Computed values

- PdPuCl6 (C2/m): r2SCAN+rVV10 average electron effective mass 21.00 m0
- C2H8AuBrN4S2 (C2/c): r2SCAN+rVV10 average electron effective mass 1.20 m0